## CrV2S6 (space group No. 12)
PBEsol+DMFT results
Sommerfeld coefficient γ: 15.732 mJ/(mol K²)